Calculated properties

With DFT (LDA), we obtain for MgGa₂ (No. 166) a cell volume V (hexagonal axes, 9 atoms) of 182.9 Å³.
Calculations on LiVSe₃ (No. 8) with MACE-MPA-0 (machine-learned potential) (remark: doubtful: it relaxed to a cell whose proportions differ from the given one's by over 8%) yield a volume of the unit cell of 266.4 Å³ and a number of atoms in the cell of 10.
Calculations on Mg2BC2 (I4/mmm) with MACE-MPA-0 (machine-learned potential) yield a cell volume of 116.9 Å³, a number of atoms in the cell of 10 and a volume per atom of 11.69 Å³.
Calculations on Mg₃Cd₂ZnTe₆ (No. 156) with PET-OMat-S+D3(BJ) (machine-learned potential) yield a unit cell volume (Z = 1) of 393.5 Å³.
Calculations on CdSnF₆ (No. 148) with PET-OMat-S (machine-learned potential) yield a unit cell volume (hexagonal axes) of 401.5 Å³, a number of formula units Z of 3 and a volume per atom of 16.73 Å³.
Calculations on YNiCu (No. 51) with r2SCAN+rVV10 yield a conventional cell volume of 104.7 Å³ and a number of formula units Z of 2.
With r2SCAN+rVV10, we obtain for LiCuGa₂ (No. 225) a cell volume of 216.2 Å³ and a number of atoms in the cell of 16.
With DFT-r2SCAN, we obtain for Mn₂C (No. 58) a unit-cell volume of 63.36 Å³ and a number of atoms in the cell of 6.
With DFT-PBE, we obtain for zinc-blende AlP a volume of the unit cell of 167.1 Å³ and a number of formula units Z of 4.
Calculations on In₈N₇As (No. 8) with DFT-PBE (remark: doubtful: the k-mesh, or the interpolation on it, may be too coarse) yield a volume of the conventional unit cell (Z = 2) of 557.4 Å³ and a volume per atom of 17.42 Å³.
Calculations on Mg₂CdZn₄O₇ (No. 160) with MACE-MPA-0 (machine-learned potential) yield a unit-cell volume (hexagonal axes) of 543.6 Å³ and a number of atoms in the cell of 42.
Calculations on CaLaMg (No. 107) with DFT-PBEsol yield a volume of the unit cell of 195.7 Å³ and a number of formula units Z of 2.